We ran HSE06 on SiTeS (#14) and found that its calculated minimum vertical gap between the valence and conduction bands is 2.89 eV. When C11H12O4 (Cc) is calculated with HSE06, the calculated minimum vertical gap between the valence and conduction bands is 4.60 eV and the calculated energy gap including spin-orbit interaction is 4.60 eV. When SrSn3O2F10 (#12) is calculated with HSE06, the calculated minimum vertical gap between the valence and conduction bands is 5.42 eV and the calculated energy gap including spin-orbit interaction is 5.42 eV. When C10H8Cl2CoN2 (P-1) is calculated with HSE06, the calculated minimum vertical gap between the valence and conduction bands is 3.25 eV.